| Compound | Space group | Method | Reflectance (450 nm) [%] | Reflectance (550 nm) [%] | Reflectance (633 nm) [%] | Reflectance (650 nm) [%] |
|---|---|---|---|---|---|---|
| Y2AgAl | P4/mmm, No. 123 | r2SCAN meta-GGA | 47 | 58 | 59 | 59 |
| Sr2CaAu4Sn3 | P-4m2, No. 115 | r2SCAN meta-GGA | 53 | 54 | 52 | 51 |
| YbRuRhGe2 | I-4m2, No. 119 | r2SCAN meta-GGA | 45 | 47 | 49 | 49 |
| V4Re | R-3m, No. 166 | r2SCAN meta-GGA | 54 | 55 | 57 | 57 |